[an optimally tuned hybrid (PBE-based)] CaGeF6 in R-3: optimally tuned short-range exact-exchange fraction = 44.1 %, position variance ⟨r²⟩ − ⟨r⟩² of the tuning Wannier function = 0.86 Å²